DFT results

Within r2SCAN meta-GGA, BaCu<sub>9</sub>Ge<sub>4</sub> (I4/mcm, #140) is found to have an interband ε2 (0.5 eV) of 40, an interband ε2 (0.75 eV) of 46, an interband ε2 (1 eV) of 55, an interband ε2 (1.25 eV) of 42, an interband ε2 (1.5 eV) of 34 and an interband ε2 (2 eV) of 29.
Within r2SCAN meta-GGA, HfWCr<sub>4</sub> (F-43m, #216) is found to have a plasma frequency of 4.09 eV, a rms Fermi velocity of 3.24 ×10⁵ m/s and a resistivity times mean free path of 10.4 ×10⁻¹⁶ Ω m².
Ni<sub>5</sub>Pt<sub>6</sub>As (Immm, #71) was studied in r2SCAN meta-GGA, where its mean Bader charge (Ni) equals 0.44 e, its mean Bader charge (Pt) equals -0.42 e and its mean Bader charge (As) equals 0.36 e.
Bi substituting for Te (next to 3 Ge and 3 Sb) in GeSb2Se2Te2 (Cm) (1 in 12) was studied in rVV10, where its substitution energy equals 0.69 eV.
C<sub>4</sub>H<sub>3</sub>CuI<sub>2</sub>N<sub>2</sub> (P2<sub>1</sub>/c, #14) was studied in r²SCAN+rVV10, where its exfoliation energy equals 23.6 meV/Å², its exfoliation energy equals 53 meV/atom and its layer ionisation energy equals 4.95 eV.
Within r²SCAN+rVV10, Hf<sub>3</sub>N<sub>4</sub> (Pnma, #62) is found to have a shear modulus of 111 GPa and a Young's modulus of 287 GPa.
Within r2SCAN meta-GGA, CaCuAl (P-62m, #189) is found to have a reflectance (450 nm) of 48 %, a reflectance (550 nm) of 64 %, a reflectance (633 nm) of 55 % and a reflectance (650 nm) of 57 %.
Cu<sub>6</sub>InGe (Pmm2, #25) was studied in r2SCAN meta-GGA, where its resistivity times mean free path along worst axis equals 10.6 ×10⁻¹⁶ Ω m².
Within r²SCAN+rVV10, CaY<sub>2</sub>O<sub>2</sub> (I4/mmm, #139) is found to have an energy of the cheapest swap of two unlike atoms of 1.13 eV.
Y<sub>2</sub>TeS<sub>2</sub> (Immm, #71) was studied in r²SCAN+rVV10, where its energy of formation equals -2.17 eV per atom.
Within DFT (PBEsol), TiTaMo<sub>4</sub> (Cmmm, #65) is found to have a volume of 15.7 Å³ per atom.
Within HSE06 + SOC, electrons in the conduction band of GeSb<sub>2</sub>Se<sub>4</sub> (R3m, #160) is found to have a highest power factor over relaxation time (300 K) of 11 ×10¹⁰ W/(m K² s), a highest power factor over relaxation time (600 K) of 32 ×10¹⁰ W/(m K² s) and a highest power factor over relaxation time (900 K) of 54 ×10¹⁰ W/(m K² s).
ZrFe4Pt (F-43m) was studied in r2SCAN meta-GGA, where its net moment equals 1.63 μB per atom.
Within r²SCAN with HSE06 band edges, a v<sub>V</sub> center in Sr<sub>2</sub>V<sub>2</sub>O<sub>7</sub> (C2/m, #12) (in the growth limit that most favours this defect) is found to have a formation energy with Fermi level in mid gap of 5.51 eV.
C<sub>5</sub>H<sub>3</sub>CuN<sub>5</sub>O<sub>2</sub> (C2/c, #15) was studied in r²SCAN+rVV10, where its net moment equals 0.00 μB per atom.
RaThP2 (R-3m) was studied in r²SCAN+rVV10, where its energy above hull equals 0.0 meV/atom, its cohesive energy equals 5.26 eV/atom, its density equals 6.98 g/cm³ and its formation energy with spin-orbit coupling equals -1.480 eV/atom.
KZn4Bi3 (P4/mmm) was studied in DFT (PBEsol), where its density of states within about 0.2 eV of the Fermi level equals 0.189 states/eV per atom.
C<sub>10</sub>H<sub>24</sub>Cu<sub>2</sub>N<sub>4</sub>O<sub>8</sub> (P-1, #2) was studied in LDA+U (remark: not the ground state; doubtful), where its hole mass (harmonic mean over directions) equals 2.772 m_e.
a (010)-oriented Ba<sub>2</sub>Se<sub>3</sub> surface (P-1, #2) (19.6 Å slab) was studied in r2SCAN meta-GGA, where its surface electron affinity equals 1.83 eV.
Cs4PuF7 (C2/m) was studied in r²SCAN shifted to the HSE06 gap, where its onset of direct absorption at 1 per μm equals 3.57 eV, its theoretical onset above band gap equals 0.30 eV, its onset of direct absorption at 10 per μm equals 9.23 eV, its direct absorption at 589 nm equals 0.00 per μm and its efficiency of an ideal solar cell 0.5 μm thick by direct absorption equals 0.4 %.
Within r²SCAN+rVV10, YBi<sub>2</sub>Cu<sub>2</sub>O<sub>4</sub>Se<sub>2</sub> (I4/mmm, #139) is found to have a thermal pressure at 300 K (a) of 3.5 MPa/K, a thermal pressure at 300 K (b) of 3.5 MPa/K and a thermal pressure at 300 K (c) of 2.0 MPa/K.
Within r2SCAN meta-GGA, La2Ir3PdGe4 (P-4m2) is found to have a colour CIELAB (L*) of 73, a colour CIELAB (a*) of 4, a colour CIELAB (b*) of 7 and a colour CIELAB (C*) of 8.
Within r2SCAN meta-GGA, Au4GaGe (P2/m) is found to have an elastic constant (C46) of -6.6 GPa.
Hf<sub>2</sub>Co<sub>6</sub>C (Fm-3m, #225) was studied in DFT (PBEsol), where its lowest optical phonon at the zone centre (negative if imaginary) equals 99.72 cm⁻¹.
Within r²SCAN+rVV10, ordered Ba<sub>2.5</sub>Sr<sub>0.5</sub>As<sub>2</sub> (Immm, #71) is found to have a mean Bader charge (Ba) of 1.26 e, a mean Bader charge (Sr) of 1.45 e and a mean Bader charge (As) of -1.93 e.
Within r2SCAN meta-GGA, Mg<sub>2</sub>PdAg (P4/mmm, #123) is found to have an interband ε2 (0.5 eV) of 50, an interband ε2 (0.75 eV) of 25, an interband ε2 (1 eV) of 10, an interband ε2 (1.25 eV) of 4.7, an interband ε2 (1.5 eV) of 3.0 and an interband ε2 (2 eV) of 3.5.
Within HSE03, a 2D sheet of InSe<sub>2</sub> (C2/m, #12) (layer number N = 1) is found to have a surface ionization energy of 5.97 eV.
Holes in MgHfO3 (R-3) was studied in HSE06 + SOC, where its highest power factor over relaxation time (300 K) equals 33 ×10¹⁰ W/(m K² s), its highest power factor over relaxation time (600 K) equals 31 ×10¹⁰ W/(m K² s) and its highest power factor over relaxation time (900 K) equals 29 ×10¹⁰ W/(m K² s).
Within r²SCAN+rVV10, monolayer Bi<sub>2</sub>Te<sub>2</sub>Se stacked on monolayer ZrNBr is found to have a binding energy of 13.09 meV/Å² and a spacing of 3.591 Å.
Rh<sub>36</sub>PtSn<sub>23</sub> (R3, #146) was studied in r2SCAN meta-GGA, where its shear modulus equals 47 GPa and its Young's modulus equals 128 GPa.
Within r²SCAN+rVV10 with HSE06 band edges, Ag(111)/BeAl<sub>2</sub>O<sub>4</sub>(100) is found to have an electron barrier of 5.40 eV.
Within r2SCAN meta-GGA, MgLa2 (Cmcm) (-0.5% biaxial strain in the (001) plane) is found to have a lowest optical phonon at the zone centre (negative if imaginary) of 22.89 cm⁻¹.